Simulation summary

CoNi5 in #189, (0001) in-plane biaxial strain of -1%; PBEsol+DMFT; coefficient of the T-linear term in the electronic heat capacity: 136.68 mJ/(mol K²)